DFT results

Within TM, trigonal Cu2GaAl2 [P-3m1, No. 164] is found to have a unit cell volume (5 atoms) of 71.94 Å³. Within DFT (LDA), cubic MnSi2 [Fm-3m, No. 225] (remark: doubtful) is found to have a unit cell volume of 155.3 Å³ and a number of atoms in the cell of 12.